formula	symmetry	system	functional	result
Ni2SbTe2	P63/mmc	neutral Te vacancy, Te-rich	r2SCAN+rVV10	unrelaxed formation energy 2.12 eV; change of net moment 0.0 μB
N2H9InP2O8	Fdd2	neutral H vacancy, site 8a at 0 0 0.72, H-rich	DFT (r2SCAN)	unrelaxed formation energy 2.79 eV; change of net moment 1 μB
CuAu-ordered Ga0.5Al0.5As	P-4m2	neutral v_{Ga} center, under gallium-rich conditions	DFT (r2SCAN)	unrelaxed formation energy 4.14 eV
strontium thiogallate (SrGa2S4)	Cccm	neutral v_{Ga} center, under gallium-rich conditions	DFT (r2SCAN)	unrelaxed formation energy 5.86 eV; change of net moment 1 μB